Computed values

NbIr₄Al [F4̄3m, cubic] / GGA-PBEsol / cell volume (Z = 4): 376.4 Å³
double perovskite Rb₂AgSbBr₆ / GGA-PBEsol / conventional cell volume: 1345 Å³ / number of formula units Z: 4
C₁₂H₂₄N₂Te₂ [P1̄, triclinic] / HSE06+D3 / unit-cell volume: 402.7 Å³ / number of atoms in the cell: 40 / volume per atom: 10.07 Å³
Ti₅TaRu₆ [Cmmm, orthorhombic] / PET-OMat-S (machine-learned potential) / cell volume V (Z = 2): 356.8 Å³ / volume per atom: 14.87 Å³
La3Au2 [P4/mbm] / r2SCAN+SOC / unit cell volume: 291.0 Å³ / number of formula units Z: 2
BaCoInO4 [I4/mcm] / r2SCAN+U / cell volume: 493.1 Å³ / number of atoms in the cell: 28
spinel Ni₂GeO₄ / r2SCAN+U / unit cell volume: 559.4 Å³ / number of atoms in the cell: 56
CuIn [P6/mmm, hexagonal] / r²SCAN / unit cell volume: 110.0 Å³ / number of atoms in the cell: 6
ordered Ta₀.₇₅Nb₀.₂₅ [Fm3̄m, cubic] / GGA-PBE / cell volume: 291.8 Å³ / number of atoms in the cell: 16
siliceous ferrierite (SiO₂) [Immm, orthorhombic] / r²SCAN / unit cell volume (Z = 36): 2028 Å³
ilmenite-type LiNbO₃ [R3̄, rhombohedral] / PW91 / unit cell volume (hexagonal axes, Z = 6): 343.9 Å³
GdNi [Cmcm, orthorhombic] / rVV10 / unit cell volume (Z = 4): 166.2 Å³
La₂Co₂O₅ [C2/c, monoclinic] / MACE-MPA-0 (machine-learned potential) / conventional cell volume: 489.5 Å³ / number of atoms in the cell: 36
Ca₂RuZnO₆ [I4/m, tetragonal] / r2SCAN+D3(BJ)-ATM / unit cell volume: 226.1 Å³ / number of atoms in the cell: 20
Ti₁₂TaSn₃ [Pmmm, orthorhombic] / r²SCAN / conventional cell volume: 287.5 Å³ / number of atoms in the cell: 16 / volume per atom: 17.97 Å³
ScMnInBi3 [P3m1] / r2SCAN+rVV10 / unit cell volume (78 atoms): 2111 Å³ / volume per atom: 27.07 Å³